| formula | space group | functional | result |
|---|---|---|---|
| PbMgRbCs | Ama2, No. 40 | r2SCAN | mean Bader charge (Cs) 0.64 e; mean Bader charge (Rb) 0.70 e; mean Bader charge (Mg) 0.97 e; mean Bader charge (Pb) -2.31 e |
| MgTi2W | P4/mmm | N12 | bulk modulus 101 GPa |